First-principles data

| Crystal | Symmetry | Functional | Result |
|---|---|---|---|
| MoAlO4 | Cmmm | hybrid DFT (HSE06) | unit-cell volume (12 atoms) 116.9 Å³ |
| yttrium scandium zinc nitride (YSc2ZnN) | No. 123 | DFT (r2SCAN) | unit-cell volume 92.40 Å³; number of atoms in the cell 5 |
| CsCrP2TeS6 | C2 | r²SCAN+rVV10 | unit-cell volume (Z = 2) 607.6 Å³ |
| barium nickel fluoride (BaNiF4) | No. 36 | r²SCANh | unit-cell volume (Z = 4) 346.6 Å³ |
| Ag3Br2Cl6Te | No. 12 | r²SCAN+rVV10 | unit-cell volume 611.5 Å³; number of formula units Z 2 |
| niobium nitride (NbN) | No. 109 | DFT (r2SCAN) | unit-cell volume 86.95 Å³; number of formula units Z 4; volume per atom 10.87 Å³ |
| C22H14N2 | No. 14 | MACE-MPA-0+D3(BJ) (machine-learned potential) | unit-cell volume 714.1 Å³; number of formula units Z 2 |
| hafnium nitride (Hf4N3) | No. 166 | MACE-MPA-0 (machine-learned potential) | unit-cell volume (hexagonal axes) 279.1 Å³; number of formula units Z 3; volume per atom 13.29 Å³ |
| NiAs-type magnesium selenide | - | r²SCAN+D4 | unit-cell volume (4 atoms) 81.24 Å³ |
| sodium silver titanium sulfide (NaAg3TiS4) | No. 215 | DFT (PBEsol) | unit-cell volume 209.1 Å³; number of formula units Z 1 |
| gallium aluminum phosphide (GaAlP2) | No. 216 | MACE-MPA-0 (machine-learned potential) | unit-cell volume 1333 Å³; number of formula units Z 16 |
| samarium thulium oxide (Sm3TmO6) | No. 206 | hybrid DFT (HSE06) | unit-cell volume (Z = 8) 1256 Å³ |
| lithium yttrium molybdenum oxide (LiY5Mo2O12) | No. 8 | r²SCAN+U | unit-cell volume (Z = 2) 512.4 Å³; volume per atom 12.81 Å³ |
| zirconium tantalum silicide (ZrTaSi2) | No. 11 | DFT (PBE) | unit-cell volume 131.7 Å³; number of atoms in the cell 8 |
| Nb-Cr compound Nb5Cr | No. 65 | DFT (PBEsol) | unit-cell volume (12 atoms) 198.0 Å³ |
| La-Cu-Zn compound LaCu2Zn | No. 62 | DFT (r2SCAN) | unit-cell volume (Z = 4) 293.4 Å³ |